Computed values

Q: What does r2SCAN meta-GGA give for HfMoC2 in R-3m?
A: The unit-cell volume (hexagonal axes, Z = 3) is 135.4 Å³ and the volume per atom is 11.28 Å³.

Task: estimate the GGA-PBEsol result for InP in #136.
Answer: unit-cell volume 214.2 Å³ and number of atoms in the cell 8

Task: estimate the B3LYP result for α-Ga2O3 in R-3c.
Answer: unit cell volume (hexagonal axes, 30 atoms) 296.7 Å³

Q: What does PET-OMAD-S (machine-learned potential) give for tetragonal PbTiO3 in P4mm?
A: The unit cell volume (Z = 1) is 63.05 Å³ and the volume per atom is 12.61 Å³.

Task: estimate the MACE-MPA-0 (machine-learned potential) result for ordered Ba1.5Sr0.5Sb2O7 in #38.
Answer: unit cell volume 685.0 Å³, number of atoms in the cell 44 and volume per atom 15.57 Å³

Q: What does MACE-MPA-0 (machine-learned potential) give for manganite (HMnO2) (remark: not the ground state)?
A: The volume of the unit cell (16 atoms) is 143.2 Å³.

Q: What does r2SCAN meta-GGA give for Ga7Pb2 in P-31m?
A: The conventional cell volume is 202.3 Å³, the number of atoms in the cell is 9 and the volume per atom is 22.48 Å³.

Q: What does r2SCAN meta-GGA give for AuAg in #166?
A: The unit cell volume (hexagonal axes, 6 atoms) is 104.5 Å³.

Task: estimate the PBE+D3 result for AgInTe2 in I-42d.
Answer: conventional cell volume (Z = 4) 535.4 Å³

Task: estimate the BLYP result for ordered Sr0.75Ca1.25As in #5.
Answer: unit cell volume 744.3 Å³ and number of atoms in the cell 24

Task: estimate the PET-MAD-S 1.6+D3(BJ) (machine-learned potential) result for ZnSnO2 in #6.
Answer: unit cell volume (Z = 3) 196.1 Å³

Task: estimate the r2SCAN meta-GGA result for Cu3NbO4 in #121.
Answer: volume of the unit cell (16 atoms) 197.4 Å³

Task: estimate the r2SCAN meta-GGA result for YbZrAs2 in #166.
Answer: unit-cell volume (hexagonal axes) 265.0 Å³ and number of formula units Z 3

Q: What does GGA-PBEsol give for K4PtNi in #166?
A: The cell volume V (hexagonal axes) is 646.9 Å³, the number of atoms in the cell is 18 and the volume per atom is 35.94 Å³.

Q: What does HSE06 hybrid DFT give for Sr2AlVO6 in Fm-3m?
A: The volume of the unit cell (Z = 4) is 433.4 Å³.

Q: What does PET-OMAD-S (machine-learned potential) give for AgSnSiP3 in #1?
A: The cell volume (6 atoms) is 129.2 Å³.